{"compound": "CuZnAl₄", "space_group": "I4₁/amd", "method": "SevenNet-0 (machine-learned potential)", "unit cell volume (Z = 4) [Å³]": 410.2}
{"compound": "IrInP", "space_group": "F4̄3m", "method": "DFT (LDA)", "volume of the unit cell [Å³]": 215.3, "number of formula units Z": 4}
{"compound": "barium monosilicide (BaSi)", "space_group": "Cmcm", "method": "DFT (r2SCAN)", "volume of the conventional unit cell (Z = 4) [Å³]": 255.3}
{"compound": "C₆H₇Cl₂N", "space_group": "P1̄", "method": "r²SCAN+rVV10", "unit cell volume [Å³]": 333.8, "number of atoms in the cell": 32}
{"compound": "Ag3PS4", "space_group": "Pmn21", "method": "DFT (PBEsol)", "conventional cell volume [Å³]": 330.3, "number of formula units Z": 2}
{"compound": "ZnAl2O(BO3)2", "space_group": "R32", "method": "r²SCAN+rVV10", "cell volume (hexagonal axes, Z = 3) [Å³]": 421.2}
{"compound": "WAgGa₂", "space_group": "P4/mmm", "method": "SCAN", "cell volume [Å³]": 61.43, "number of atoms in the cell": 4}
{"compound": "VAu2", "space_group": "Immm", "method": "rMS-RPBEl", "cell volume [Å³]": 98.56, "number of atoms in the cell": 6, "volume per atom [Å³]": 16.43}
{"compound": "Ta₃Fe₂Si", "space_group": "C2/m", "method": "DFT (r2SCAN)", "unit cell volume [Å³]": 1740, "number of formula units Z": 20}
{"compound": "Hf₃RuN₂", "space_group": "Cc", "method": "PET-OMat-S (machine-learned potential)", "unit-cell volume [Å³]": 340.7, "number of atoms in the cell": 24}
{"compound": "LiSn₂As₃", "space_group": "Cc", "method": "r²SCAN+rVV10", "unit cell volume (24 atoms) [Å³]": 634.3, "volume per atom [Å³]": 26.43}
{"compound": "Ti₂FeIr₂PdZnGa", "space_group": "I2₁2₁2₁", "method": "DFT (PBEsol)", "cell volume (Z = 4) [Å³]": 435.6}
{"compound": "AgCuAu₂Sn₂", "space_group": "Immm", "method": "rev-vdW-DF2", "remark": "doubtful: it relaxed to a cell whose proportions differ from the given one's by over 8%", "unit-cell volume [Å³]": 240.6, "number of atoms in the cell": 12}
{"compound": "Tl₂SnPbSe₃", "space_group": "Cm", "method": "PET-MAD-S 1.6 (machine-learned potential)", "unit cell volume (Z = 2) [Å³]": 436.1}
{"compound": "Tl₄PtNiH₄", "space_group": "P4/mmm", "method": "DFT (PBEsol)", "cell volume V [Å³]": 157.9, "number of atoms in the cell": 10, "volume per atom [Å³]": 15.79}
{"compound": "germanium dioxide (GeO₂)", "space_group": "I4₁/amd", "method": "rigid-ion Morse (force field)", "cell volume V (12 atoms) [Å³]": 122.3}